DFT results

## Cu2Ru3O8 (C2/m)
r²SCAN+U results
magnetic moment: 0.00 μB per formula unit

## monoclinic CrS
r²SCAN+rVV10 results
remark: in its own antiferromagnetic order
magnetic moment: 0.00 μB per formula unit

## PuI3 (Cmcm)
optPBE-vdW results
magnetic moment: 5.0 μB per formula unit

## CoCu3 (Pm-3m)
DFT (PBEsol) results
remark: another spin order may be lower
magnetic moment: 1.19 μB per formula unit

## Li5IrO5 (C2/m)
DFT (r2SCAN) results
magnetic moment: 0.00 μB per formula unit

## Zn2MnS3 (I-4m2)
DFT (r2SCAN) results
magnetic moment: 0.00 μB per formula unit

## Y2Re3Ru (Cmcm)
DFT (r2SCAN) results
magnetic moment: 0.00 μB per formula unit

## LiBaN (P213)
r²SCAN+rVV10 results
magnetic moment: 0.00 μB per formula unit